Al₃Co₅ [#156], constrained to the Cu₅Al₃ lattice; PBEsol+DMFT; Sommerfeld coefficient γ: 107.04 mJ/(mol K²)
Co3NiSi8 [Pm-3m], +1.5% biaxial strain in the (110) plane; PBEsol+DMFT; Sommerfeld coefficient γ: 12.47 mJ/(mol K²)
a-In–W–Al–O (26.5 at.% In, 6.2 at.% W, 3.6 at.% Al and 63.7 at.% O); r2SCAN+rVV10 (remark: a learned potential made the glass); phonon entropy at 300 K: 2.57 k_B per atom; ZPE: 66.5 meV atom⁻¹
BaP [#189]; r2SCAN+rVV10; heat capacity Cv at 50 K: 20.2 J/(mol K); heat capacity Cv at 100 K: 35.2 J/(mol K); heat capacity Cv at 200 K: 44.6 J/(mol K); heat capacity Cv at 298 K: 47.2 J/(mol K); heat capacity Cv at 600 K: 49.2 J/(mol K); heat capacity Cv at 1000 K: 49.6 J/(mol K)